crystal  symmetry  case  method  result
NbOBr2Cl  C2  -  r²SCAN+rVV10  hole mass (along b) 0.97 m_e; hole mass (at 4° from a) 4.8 m_e; hole mass (at 4° from the normal to the ab plane) 27 m_e
hexagonal InO3Y  P63cm, no. 185  antisite indium on the yttrium sublattice, site 4b at 1/3 2/3 0.04  r²SCAN with HSE06 band edges  zero phonon line (electron capture at charge +1) 2.96 eV; relaxation energy (electron capture at charge +1) 0.92 eV; mean phonon energy (electron capture at charge +1) 50 meV; lower bound on the Huang Rhys factor (electron capture at charge +1) 18.6; classical barrier to nonradiative capture (electron capture at charge +1) 1.12 eV; emission peak if radiative (electron capture at charge +1) 2.04 eV
AlMo2V  Ama2, no. 40  -  DFT-r2SCAN  colour CIELAB (L*) 81; colour CIELAB (a*) 0.00; colour CIELAB (b*) -1; colour CIELAB (C*) 1
GeHoRu  Pnma, no. 62  -  DFT-r2SCAN  elastic constant (C44) 56.9 GPa; elastic constant (C55) 45.8 GPa; elastic constant (C66) 68.3 GPa
CuGe2YZn  I-4m2, no. 119  -  DFT-r2SCAN  absorption of a small sphere in water (400 to 700 nm) 14 μm²/μm³; absorption of a small sphere in water (700 to 1350 nm) 6.5 μm²/μm³
LaNb3O12Sr3  R3, no. 146  -  DFT-r2SCAN  volume 13.3 Å³/atom
Fd-3m ZnCr2O4(110) on F-43m GaAs(110), fit 2  -  -  r²SCAN+rVV10 with HSE06 band edges  valence offset (film less substrate) -1.53 eV; conduction offset (film less substrate) 1.42 eV
F9SbSn3  Pbcm, no. 57  -  DFT-r2SCAN  elastic constant (C11) 19.1 GPa; elastic constant (C12) 10.4 GPa; elastic constant (C13) 12.2 GPa; elastic constant (C22) 33.3 GPa; elastic constant (C23) 16.3 GPa; elastic constant (C33) 31.8 GPa